Calculated properties

monoclinic CrGa2U (P21/m, monoclinic); DFT (r2SCAN); shortest U–Cr bond length 2.06 Å; smallest gallium–gallium separation d_min 2.62 Å
V3SbO9 (Cc); DFT (r2SCAN); shortest V–O bond length 1.60 Å; shortest Sb–O bond length 2.01 Å
tetragonal ordered GeTe0.8Se0.2 (I4/mmm, tetragonal); r²SCAN+rVV10; shortest Ge–Se bond length 2.80 Å; shortest Ge–Te bond length 2.92 Å
tetragonal Ag5Ga2Sr2 (P4/mmm, tetragonal); DFT (r2SCAN); smallest gallium–gallium separation d_min 2.61 Å; shortest Ag–Ga bond length 2.62 Å; smallest silver–silver separation d_min 3.13 Å; shortest Sr–Ag bond length 3.13 Å
trigonal AcO6UY (P-31c, trigonal); DFT (r2SCAN); shortest U–O bond length 2.09 Å; shortest Y–O bond length 2.26 Å; shortest Ac–O bond length 2.56 Å
triclinic AgGe2S14Y6 (P1, triclinic); DFT (r2SCAN); shortest Ge–S bond length 2.19 Å; shortest Ag–S bond length 2.56 Å; shortest Y–S bond length 2.70 Å
ScZrPtCu (F-43m); DFT (r2SCAN); shortest Sc–Cu bond length 2.84 Å; shortest Sc–Pt bond length 2.84 Å; shortest Zr–Pt bond length 2.84 Å
orthorhombic Ag2CoY3 (Cmmm, orthorhombic); DFT (r2SCAN); shortest Y–Co bond length 2.96 Å; shortest Y–Ag bond length 3.04 Å
monoclinic MnNbS5 (P21/m, monoclinic); r²SCAN+rVV10; smallest sulfur–sulfur separation d_min 2.05 Å; shortest Mn–S bond length 2.34 Å; shortest Nb–S bond length 2.50 Å
orthorhombic Fe3Sc2Si (Amm2, orthorhombic); DFT (r2SCAN); smallest iron–iron separation d_min 2.47 Å; smallest silicon–silicon separation d_min 2.50 Å; shortest Sc–Fe bond length 2.85 Å
Sn(HF2)F3 (C2/c); r²SCAN+rVV10; shortest H–F bond length 1.14 Å; shortest Sn–F bond length 1.89 Å
InMoSbO6 (P42nm); DFT (r2SCAN); shortest Sb–O bond length 1.99 Å; shortest Mo–O bond length 2.01 Å; shortest In–O bond length 2.12 Å